First-principles data

| crystal | space group | system | theory | remark | result |
|---|---|---|---|---|---|
| Al4Mg2O18Si5 | Cccm | P_Si defect, site 4a at 0 0 0.25 | r2SCAN with HSE06 band edges | - | charge-state transition level (+1/-1) referenced to the VBM 5.48 eV; charge-state transition level (+1/-1) under the CBM 1.24 eV |
| AsSe2 | C2 | Cl_Se defect, site 4c at 0.17 0.79 0.85 | r2SCAN+rVV10 with HSE06 band edges | - | charge-state transition level (+1/0) referenced to the VBM 0.97 eV; charge-state transition level (+1/0) under the CBM 0.79 eV; charge-state transition level (0/-1) referenced to the VBM 1.34 eV; charge-state transition level (0/-1) under the CBM 0.42 eV |
| GeRb2S3 | C2/m | H_i defect | r2SCAN+rVV10 with HSE06 band edges | - | charge-state transition level (+1/-1) referenced to the VBM 2.02 eV; charge-state transition level (+1/-1) under the CBM 1.38 eV |
| CuNbO3 | P21/c | Nb vacancy | r2SCAN with HSE06 band edges | - | charge-state transition level (-4/-5) referenced to the VBM 1.47 eV; charge-state transition level (-4/-5) under the CBM 0.34 eV |
| 3C-silicon carbide | - | v_Si–Al_Si | r2SCAN | Al_Si–v_Si(+1) can rearrange into a lower defect; Al_Si–v_Si(0) can rearrange into a lower defect; Al_Si–v_Si can rearrange into a lower defect | charge-state transition level (+1/0) referenced to the VBM -0.13 eV |
| amorphous La2Si2O7 | - | Ce on La's site, mean over sites | HSE06 | this method failed its lab check; a learned potential made the glass; the carrier often lies away from the defect | charge-state transition level (0/-1) referenced to the VBM 5.18 eV; charge-state transition level (0/-1) under the CBM 0.65 eV |
| CaHfO7Ti2 | P-1 | Li_Ca defect, site 2i at 0.0 0.25 0.01 | r2SCAN with HSE06 band edges | - | charge-state transition level (+2/+1) referenced to the VBM 1.06 eV; charge-state transition level (+2/+1) under the CBM 3.57 eV; charge-state transition level (+1/-1) referenced to the VBM 1.12 eV; charge-state transition level (+1/-1) under the CBM 3.51 eV |
| Ba2Y2O5 | C2/m | Y on Ba's site | HSE06 | - | charge-state transition level (+1/0) referenced to the VBM 4.31 eV; charge-state transition level (+1/0) under the CBM 0.04 eV |
| AgInTe3Zn | Cm | Sn_In defect | HSE06 | - | charge-state transition level (+1/0) referenced to the VBM 0.76 eV; charge-state transition level (+1/0) under the CBM 0.26 eV; charge-state transition level (0/-1) referenced to the VBM 0.96 eV; charge-state transition level (0/-1) under the CBM 0.06 eV |
| Bi2O6Sr | P-31m | Bi_i defect | r2SCAN with HSE06 band edges | further charges may be stable | charge-state transition level (+3/+2) referenced to the VBM 2.03 eV; charge-state transition level (+2/+1) referenced to the VBM 2.12 eV; charge-state transition level (+2/+1) under the CBM 0.65 eV; charge-state transition level (+1/0) referenced to the VBM 2.72 eV; charge-state transition level (+1/0) under the CBM 0.05 eV |
| HZO | Pc | Sc_Hf–Ga_Hf, an ordered alloy | PBE0 | Ga_Hf–Sc_Hf(-4) can rearrange into a lower defect; some electrons of Ga_Hf–Sc_Hf(-4) may be the host's own; the host may rearrange around Ga_Hf–Sc_Hf(-4) | charge-state transition level (-2/-4) referenced to the VBM 5.80 eV |
| magnesium tin nitride | I-42d | Li_Mg defect | HSE06 | - | charge-state transition level (0/-1) referenced to the VBM 0.77 eV; charge-state transition level (0/-1) under the CBM 1.41 eV |
| zinc-blende GaAs | F-43m | Zr on Ga's site | DD-RSH-CAM | - | charge-state transition level (+1/0) referenced to the VBM 1.17 eV; charge-state transition level (+1/0) under the CBM 0.35 eV |
| AlGa7Sb8 | F-43m | v_Ga defect, site 4a at 0 0 0 | HSE06 | further charges may be stable | charge-state transition level (0/-1) referenced to the VBM 0.02 eV; charge-state transition level (0/-1) under the CBM 0.91 eV; charge-state transition level (-1/-3) referenced to the VBM 0.65 eV; charge-state transition level (-1/-3) under the CBM 0.28 eV |
| Ag5O4PSe | P4/nmm | v_Ag defect, site 2c at 0.25 0.25 0.03 | HSE06 | - | charge-state transition level (0/-1) referenced to the VBM 0.06 eV; charge-state transition level (0/-1) under the CBM 1.29 eV |
| zinc-blende SiGe | F-43m | interstitial F, an ordered alloy | r2SCAN | F_i(+1) can rearrange into a lower defect; F_i can rearrange into a lower defect | charge-state transition level (+1/-1) referenced to the VBM 0.14 eV |
| monoclinic ZrO2 | P21/c | F on O's site next to Nb on Zr's site | r2SCAN | - | charge-state transition level (+2/+1) referenced to the VBM 2.94 eV; charge-state transition level (+1/0) referenced to the VBM 3.39 eV |
| Suzuki phase CdCl8Na6 | - | Cl_i defect | r2SCAN with HSE06 band edges | - | charge-state transition level (+1/0) referenced to the VBM 1.73 eV; charge-state transition level (+1/0) under the CBM 3.87 eV; charge-state transition level (0/-1) referenced to the VBM 2.49 eV; charge-state transition level (0/-1) under the CBM 3.11 eV |
| In2O16Rb2Te6 | P-1 | Sb_Te defect, site 2i at 0.22 0.51 0.92 | r2SCAN with HSE06 band edges | - | charge-state transition level (0/-1) referenced to the VBM 1.73 eV; charge-state transition level (0/-1) under the CBM 2.58 eV |
| o-hafnium oxide | Pca2_1 | v_O defect | HSE06 | - | charge-state transition level (+2/+1) referenced to the VBM 3.73 eV; charge-state transition level (+2/+1) under the CBM 2.36 eV; charge-state transition level (+1/0) referenced to the VBM 3.88 eV; charge-state transition level (+1/0) under the CBM 2.21 eV; charge-state transition level (0/-1) referenced to the VBM 5.33 eV; charge-state transition level (0/-1) under the CBM 0.75 eV |
| BaSr2As2 | P-3m1 | Co on Sr's site | HSE06 | - | charge-state transition level (+1/0) referenced to the VBM 0.22 eV; charge-state transition level (+1/0) under the CBM 1.81 eV; charge-state transition level (0/-1) referenced to the VBM 1.38 eV; charge-state transition level (0/-1) under the CBM 0.64 eV |
| monoclinic aluminum niobate | C2/m | Al_i defect | r2SCAN with HSE06 band edges | - | charge-state transition level (+3/+2) referenced to the VBM 3.52 eV; charge-state transition level (+3/+2) under the CBM 1.60 eV; charge-state transition level (+2/+1) referenced to the VBM 3.65 eV; charge-state transition level (+2/+1) under the CBM 1.46 eV; charge-state transition level (+1/0) referenced to the VBM 4.17 eV; charge-state transition level (+1/0) under the CBM 0.94 eV |
| hexagonal germanium dioxide | - | Y_Ge–N_O | HSE06 | N_O–Y_Ge can rearrange into a lower defect; the host may rearrange around N_O–Y_Ge(+1) | charge-state transition level (+1/0) referenced to the VBM 3.02 eV; charge-state transition level (+1/0) under the CBM 2.45 eV |
| AgGaTe3Zn | Cm | vanadium-for-Zn substitution | r2SCAN+rVV10 with HSE06 band edges | - | charge-state transition level (+1/0) referenced to the VBM 0.19 eV; charge-state transition level (+1/0) under the CBM 0.78 eV |
| CaGeSiO5 | C2/c | Ca on Ge's site | r2SCAN with HSE06 band edges | - | charge-state transition level (-1/-2) referenced to the VBM 2.31 eV; charge-state transition level (-1/-2) under the CBM 3.41 eV |
| Au2O4Sr | I4_1/a | Y_Sr defect | HSE06 | further charges may be stable | charge-state transition level (+1/0) referenced to the VBM 2.69 eV; charge-state transition level (+1/0) under the CBM 0.56 eV |
| barium zirconate | R-3c | O_i defect | HSE06 | further charges may be stable | charge-state transition level (0/-2) referenced to the VBM 2.63 eV; charge-state transition level (0/-2) under the CBM 2.07 eV |
| AsIn4P3 | P-43m | Ge_P defect | r2SCAN+rVV10 with HSE06 band edges | - | charge-state transition level (0/-1) referenced to the VBM 0.20 eV; charge-state transition level (0/-1) under the CBM 0.94 eV |
| CdZn4Te4Se | Imm2 | Li on Cd's site | DD-RSH-CAM | - | charge-state transition level (0/-1) referenced to the VBM 0.04 eV; charge-state transition level (0/-1) under the CBM 2.44 eV |
| B5IMg8N10 | Imma | v_B defect, site 8h at 0 0.11 0.1 | HSE06 | - | charge-state transition level (+3/+2) referenced to the VBM 0.48 eV; charge-state transition level (+3/+2) under the CBM 3.46 eV; charge-state transition level (+2/+1) referenced to the VBM 2.27 eV; charge-state transition level (+2/+1) under the CBM 1.66 eV; charge-state transition level (+1/0) referenced to the VBM 2.58 eV; charge-state transition level (+1/0) under the CBM 1.35 eV |
| BiHO6Se2 | Cc | v_O defect, site 4a at 0.22 0.33 0.62 | DD-RSH-CAM | - | charge-state transition level (+2/+1) referenced to the VBM 2.31 eV; charge-state transition level (+2/+1) under the CBM 3.87 eV; charge-state transition level (+1/0) referenced to the VBM 2.88 eV; charge-state transition level (+1/0) under the CBM 3.30 eV |
| alpha-silicon nitride | - | P_i defect | HSE06 | further charges may be stable | charge-state transition level (0/-1) referenced to the VBM 3.39 eV; charge-state transition level (0/-1) under the CBM 2.75 eV; charge-state transition level (-1/-3) referenced to the VBM 4.87 eV; charge-state transition level (-1/-3) under the CBM 1.26 eV |